First-principles data

BaSrBi (I4/mmm), pair: Ba Sr by PET-MAD, in a cluster expansion on structures that the potential relaxed and DFT didn't (remark: or higher) => temperature at which the structure becomes fully disordered in a cluster expansion trained on machine-learning potential energies 4000 K